cubic Ti4C3N (Pm-3m)
functional: r2SCAN
phonon energy at which the cumulative resistivity at 77 K reaches 50% of its total: 23 meV

orthorhombic rhodium antimonide (Rh2Sb) (Pnma)
functional: PBEsol + spin-orbit coupling
phonon energy at which the cumulative resistivity at 77 K reaches 50% of its total: 12 meV

Hf2Si (I4/mcm)
functional: PBEsol + spin-orbit coupling
phonon energy at which the cumulative resistivity at 77 K reaches 50% of its total: 14 meV

BaNi2Ge (Pmmn)
functional: r2SCAN
phonon energy at which the cumulative resistivity at 77 K reaches 50% of its total: 12 meV